Simulation summary

Lu2Se3 in Fddd by DFT-r2SCAN -> magnetization M 0.00 μB/atom
LaWO₄F in C2/m, no. 12 by DFT-r2SCAN -> F-site Vzz 1.83 ×10²¹ V/m², electric field gradient asymmetry η at the fluorine nucleus 0.94